{"compound": "ErMnGa", "space_group": "Pnma, No. 62", "method": "DFT-r2SCAN", "volume per atom [Å³ per atom]": 19.8}